Calculated properties

We ran r²SCAN on a neutral zirconium vacancy (4-fold site) in tetragonal Zr3Ge2 [P4/mbm] (calculated in a cell of 30 atoms) and found that its mean radial shift ⟨Δr⟩ of the defect's first neighbours (negative if inward) is -0.004 Å and its largest atomic shift in the host crystal is 0.170 Å. We ran r²SCAN+D3(BJ) on neutral antisite bromine on the lithium sublattice in trigonal Li2PdBr6 [P-31m] (calculated in a cell of 27 atoms) and found that its mean radial shift ⟨Δr⟩ of the defect's first neighbours (negative if inward) is 0.316 Å and its largest atomic shift in the host crystal is 0.321 Å. We ran r²SCAN on a neutral titanium vacancy (next to 3 As, 3 Ga and 2 Ti) in hexagonal Ti10Ga3As3 [P-62m] (calculated in a cell of 48 atoms) and found that its mean radial shift ⟨Δr⟩ of the defect's first neighbours (negative if inward) is -0.062 Å and its largest atomic shift in the host crystal is 0.144 Å. When a neutral manganese vacancy in monoclinic BaMg2MnSe4 [P21/m] (calculated in a cell of 32 atoms) is calculated with GGA-PBEsol, the mean radial shift ⟨Δr⟩ of the defect's first neighbours (negative if inward) is -0.029 Å and the largest atomic shift in the host crystal is 0.197 Å. When a neutral aluminum vacancy in hexagonal BaAlGe [P-6m2] (calculated in a cell of 24 atoms) is calculated with GGA-PBEsol, the mean radial shift ⟨Δr⟩ of the defect's first neighbours (negative if inward) is -0.102 Å and the largest atomic shift in the host crystal is 0.130 Å. We ran HSE on neutral antisite phosphorus on the antimony sublattice (next to 4 In) in orthorhombic In3AlP2Sb2 [Amm2] (calculated in a cell of 32 atoms) and found that its mean radial shift ⟨Δr⟩ of the defect's first neighbours (negative if inward) is -0.184 Å and its largest atomic shift in the host crystal is 0.188 Å. We ran r²SCAN on a neutral tellurium vacancy (next to 1 Ga and 5 In) in tetragonal In2GaTe2Se [I4mm] (calculated in a cell of 30 atoms) and found that its mean radial shift ⟨Δr⟩ of the defect's first neighbours (negative if inward) is -0.329 Å and its largest atomic shift in the host crystal is 0.459 Å. When neutral antisite chlorine on the bromine sublattice in orthorhombic bromine monochloride [Cmcm] (calculated in a cell of 32 atoms) is calculated with r²SCAN+D3(BJ), the mean radial shift ⟨Δr⟩ of the defect's first neighbours (negative if inward) is -0.109 Å and the largest atomic shift in the host crystal is 0.109 Å. When neutral antisite gallium on the indium sublattice in tetragonal Ni6InGa [P4/mmm] (calculated in a cell of 32 atoms) is calculated with r²SCAN, the mean radial shift ⟨Δr⟩ of the defect's first neighbours (negative if inward) is -0.066 Å and the largest atomic shift in the host crystal is 0.084 Å. We ran r²SCAN on a neutral C vacancy (site 3 of 3) in Hf7TiC8 [C2/m] (32-atom cell) and found that its mean radial shift ⟨Δr⟩ of the defect's first neighbours (negative if inward) is 0.074 Å and its largest atomic shift in the host crystal is 0.096 Å. When a neutral phosphorus vacancy (site 3 of 3) in monoclinic Tc2P3 [C2/m] (calculated in a cell of 30 atoms) is calculated with r²SCAN, the mean radial shift ⟨Δr⟩ of the defect's first neighbours (negative if inward) is 0.061 Å and the largest atomic shift in the host crystal is 0.196 Å. When neutral antisite niobium on the manganese sublattice (site 1 of 4) in trigonal NbMn8Ru3 [P3m1] (calculated in a cell of 36 atoms) is calculated with r²SCAN, the mean radial shift ⟨Δr⟩ of the defect's first neighbours (negative if inward) is 0.082 Å and the largest atomic shift in the host crystal is 0.102 Å.